Calculated properties

| Formula | Space group | Functional | Result |
|---|---|---|---|
| Tb3Zn11 | Immm | r2SCAN | unscreened plasma energy of the conduction electrons 4.13 eV; lowest unscreened intraband plasma energy over electric-field directions 3.43 eV; energy of the lowest plasmon mode 13.40 eV; localised surface plasmon Q factor (−ε_1/ε_2) for 633 nm light 0.42; fraction of incident sunlight absorbed by an opaque specimen 37 %; visible light transmission (VLT) through a 10 nm film 23 % |
| YAg2Sn2 | P4/nmm | r2SCAN | unscreened plasma energy of the conduction electrons 4.12 eV; lowest unscreened intraband plasma energy over electric-field directions 1.66 eV; energy of the lowest plasmon mode 12.32 eV; localised surface plasmon Q factor (−ε_1/ε_2) for 633 nm light 0.10; fraction of incident sunlight absorbed by an opaque specimen 40 %; visible light transmission (VLT) through a 10 nm film 20 % |
| MnRh | Pm-3m | r2SCAN | unscreened plasma energy of the conduction electrons 3.85 eV; energy of the lowest plasmon mode 9.01 eV; localised surface plasmon Q factor (−ε_1/ε_2) for 633 nm light 0.09; fraction of incident sunlight absorbed by an opaque specimen 38 %; visible light transmission (VLT) through a 10 nm film 19 %; mean imaginary dielectric constant ε₂ due to interband transitions at wavelengths of 800 to 2500 nm 44 |
| SmPt2Si2 | P4/nmm | r2SCAN | unscreened plasma energy of the conduction electrons 4.98 eV; lowest unscreened intraband plasma energy over electric-field directions 3.58 eV; energy of the lowest plasmon mode 18.36 eV; localised surface plasmon Q factor (−ε_1/ε_2) for 633 nm light 0.20; fraction of incident sunlight absorbed by an opaque specimen 44 %; visible light transmission (VLT) through a 10 nm film 40 % |
| BaMg4Au2 | P4_2/mnm | r2SCAN | unscreened plasma energy of the conduction electrons 4.14 eV; lowest unscreened intraband plasma energy over electric-field directions 3.57 eV; energy of the lowest plasmon mode 9.06 eV; localised surface plasmon Q factor (−ε_1/ε_2) for 633 nm light 0.79; fraction of incident sunlight absorbed by an opaque specimen 29 %; visible light transmission (VLT) through a 10 nm film 25 % |
| Mg5ZrPd6 | Immm | r2SCAN | unscreened plasma energy of the conduction electrons 4.77 eV; lowest unscreened intraband plasma energy over electric-field directions 4.35 eV; energy of the lowest plasmon mode 12.27 eV; localised surface plasmon Q factor (−ε_1/ε_2) for 633 nm light 0.60; fraction of incident sunlight absorbed by an opaque specimen 32 %; visible light transmission (VLT) through a 10 nm film 30 % |
| BaCaMg10 | Pmmm | r2SCAN | unscreened plasma energy of the conduction electrons 4.35 eV; lowest unscreened intraband plasma energy over electric-field directions 3.88 eV; energy of the lowest plasmon mode 9.68 eV; localised surface plasmon Q factor (−ε_1/ε_2) for 633 nm light 1.1; fraction of incident sunlight absorbed by an opaque specimen 26 %; visible light transmission (VLT) through a 10 nm film 28 % |
| La5InS4 | I4/m | r²SCAN+rVV10 | unscreened plasma energy of the conduction electrons 2.93 eV; lowest unscreened intraband plasma energy over electric-field directions 2.65 eV; energy of the lowest plasmon mode 11.54 eV; localised surface plasmon Q factor (−ε_1/ε_2) for 633 nm light 0.16; fraction of incident sunlight absorbed by an opaque specimen 54 %; visible light transmission (VLT) through a 10 nm film 53 % |
| Y3Pd4Si4 | Immm | r2SCAN | unscreened plasma energy of the conduction electrons 4.16 eV; lowest unscreened intraband plasma energy over electric-field directions 3.67 eV; energy of the lowest plasmon mode 14.61 eV; localised surface plasmon Q factor (−ε_1/ε_2) for 633 nm light 0.51; fraction of incident sunlight absorbed by an opaque specimen 41 %; visible light transmission (VLT) through a 10 nm film 50 % |
| Zr3Fe3CuGe2 | P-62m | r2SCAN | unscreened plasma energy of the conduction electrons 2.44 eV; lowest unscreened intraband plasma energy over electric-field directions 2.10 eV; energy of the lowest plasmon mode 16.86 eV; fraction of incident sunlight absorbed by an opaque specimen 46 %; visible light transmission (VLT) through a 10 nm film 23 %; hyperbolic bandwidth 0.00 eV |
| Sc2RuZn3 | P6_3/mmc | r2SCAN | unscreened plasma energy of the conduction electrons 3.93 eV; lowest unscreened intraband plasma energy over electric-field directions 3.77 eV; energy of the lowest plasmon mode 14.56 eV; localised surface plasmon Q factor (−ε_1/ε_2) for 633 nm light 0.05; fraction of incident sunlight absorbed by an opaque specimen 39 %; visible light transmission (VLT) through a 10 nm film 21 % |
| Ca6Rh2Pt | Immm | r2SCAN | unscreened plasma energy of the conduction electrons 2.37 eV; energy of the lowest plasmon mode 9.34 eV; localised surface plasmon Q factor (−ε_1/ε_2) for 633 nm light 0.16; fraction of incident sunlight absorbed by an opaque specimen 45 %; visible light transmission (VLT) through a 10 nm film 35 %; hyperbolic bandwidth 0.00 eV |
| Ca2In8Ga | P4/mmm | r2SCAN | unscreened plasma energy of the conduction electrons 5.57 eV; lowest unscreened intraband plasma energy over electric-field directions 5.03 eV; energy of the lowest plasmon mode 11.41 eV; localised surface plasmon Q factor (−ε_1/ε_2) for 633 nm light 1.2; fraction of incident sunlight absorbed by an opaque specimen 20 %; visible light transmission (VLT) through a 10 nm film 19 % |
| Sc2Pd7Au3 | Fmmm | r2SCAN | unscreened plasma energy of the conduction electrons 3.80 eV; lowest unscreened intraband plasma energy over electric-field directions 2.73 eV; energy of the lowest plasmon mode 8.96 eV; localised surface plasmon Q factor (−ε_1/ε_2) for 633 nm light 0.00; fraction of incident sunlight absorbed by an opaque specimen 41 %; visible light transmission (VLT) through a 10 nm film 21 % |
| Mg2Ag5In2 | Amm2 | r2SCAN | unscreened plasma energy of the conduction electrons 6.39 eV; lowest unscreened intraband plasma energy over electric-field directions 5.42 eV; energy of the lowest plasmon mode 9.77 eV; localised surface plasmon Q factor (−ε_1/ε_2) for 633 nm light 0.57; fraction of incident sunlight absorbed by an opaque specimen 29 %; visible light transmission (VLT) through a 10 nm film 14 % |
| Sr6RhPd | Amm2 | r²SCAN+rVV10 | unscreened plasma energy of the conduction electrons 2.38 eV; lowest unscreened intraband plasma energy over electric-field directions 1.95 eV; energy of the lowest plasmon mode 5.90 eV; localised surface plasmon Q factor (−ε_1/ε_2) for 633 nm light 0.48; fraction of incident sunlight absorbed by an opaque specimen 43 %; visible light transmission (VLT) through a 10 nm film 43 % |
| BaPd2InSn | P4/nmm | r2SCAN | unscreened plasma energy of the conduction electrons 4.33 eV; lowest unscreened intraband plasma energy over electric-field directions 3.53 eV; energy of the lowest plasmon mode 10.67 eV; localised surface plasmon Q factor (−ε_1/ε_2) for 633 nm light 0.72; fraction of incident sunlight absorbed by an opaque specimen 35 %; visible light transmission (VLT) through a 10 nm film 45 % |
| WMoCr4 | F-43m | r2SCAN | unscreened plasma energy of the conduction electrons 3.50 eV; energy of the lowest plasmon mode 10.64 eV; fraction of incident sunlight absorbed by an opaque specimen 37 %; visible light transmission (VLT) through a 10 nm film 11 %; mean imaginary dielectric constant ε₂ due to interband transitions at wavelengths of 800 to 2500 nm 49 |
| Sr2Pt7AlAs3 | I-4m2 | r2SCAN | unscreened plasma energy of the conduction electrons 2.38 eV; lowest unscreened intraband plasma energy over electric-field directions 1.29 eV; energy of the lowest plasmon mode 15.16 eV; localised surface plasmon Q factor (−ε_1/ε_2) for 633 nm light 0.02; fraction of incident sunlight absorbed by an opaque specimen 44 %; visible light transmission (VLT) through a 10 nm film 27 % |
| Sr2PtZnN | P2_1/m | r2SCAN | unscreened plasma energy of the conduction electrons 3.17 eV; lowest unscreened intraband plasma energy over electric-field directions 1.45 eV; fraction of incident sunlight absorbed by an opaque specimen 60 %; visible light transmission (VLT) through a 10 nm film 40 %; hyperbolic bandwidth 0.66 eV; mean imaginary dielectric constant ε₂ due to interband transitions at wavelengths of 800 to 2500 nm 5.7 |
| Ba2Pt5Ag5 | Pmmm | r2SCAN | unscreened plasma energy of the conduction electrons 3.87 eV; lowest unscreened intraband plasma energy over electric-field directions 3.46 eV; energy of the lowest plasmon mode 23.20 eV; fraction of incident sunlight absorbed by an opaque specimen 46 %; visible light transmission (VLT) through a 10 nm film 22 %; hyperbolic bandwidth 0.00 eV |
| CaEuCu2Sb2 | P-3m1 | r2SCAN | unscreened plasma energy of the conduction electrons 1.35 eV; lowest unscreened intraband plasma energy over electric-field directions 0.65 eV; energy of the lowest plasmon mode 12.89 eV; fraction of incident sunlight absorbed by an opaque specimen 58 %; visible light transmission (VLT) through a 10 nm film 18 %; hyperbolic bandwidth 0.00 eV |
| Ni2Rh4GaAl | P4/mmm | r2SCAN | unscreened plasma energy of the conduction electrons 4.53 eV; energy of the lowest plasmon mode 19.25 eV; fraction of incident sunlight absorbed by an opaque specimen 39 %; visible light transmission (VLT) through a 10 nm film 16 %; hyperbolic bandwidth 0.00 eV; mean imaginary dielectric constant ε₂ due to interband transitions at wavelengths of 800 to 2500 nm 26 |
| Y4HfP5 | I4/mmm | r2SCAN | unscreened plasma energy of the conduction electrons 3.55 eV; lowest unscreened intraband plasma energy over electric-field directions 3.18 eV; energy of the lowest plasmon mode 0.93 eV; onset of interband transitions 0.90 eV; width of the transparency window above the plasmon 0.00 eV; fraction of incident sunlight absorbed by an opaque specimen 62 % |